Simulation summary

* ZnInON in Pca2_1, #29, carriers: electrons: HSE06 me* (HSE06, lightest direction) 0.14 m_0, HSE06 electron effective mass along the heaviest direction 0.16 m_0, assured electron density-of-states effective mass (HSE06) 0.14 m_0, HSE06 Fermi surface complexity factor for electrons 0.9, assured Nv*K* for electrons (HSE06) 0.9, HSE06 minimum same-k energy spacing from the lowest conduction band to the next near the conduction band minimum (up to 5 eV) 3.39 eV